When Cr2Na2SiSe6 (space group C2/m, #12) is calculated with DFT-r2SCAN, the energy above hull (E_hull) is 25 meV atom⁻¹, the crystal binding energy relative to isolated atoms is 3.55 eV/atom and the volumetric mass density is 4.46 g/cm^3.

We ran r²SCAN+rVV10 on AlIn3As4 (space group P-43m, #215) and found that its energy above hull (E_hull) is 8 meV atom⁻¹, its crystal binding energy relative to isolated atoms is 3.41 eV/atom and its volumetric mass density is 5.23 g/cm^3.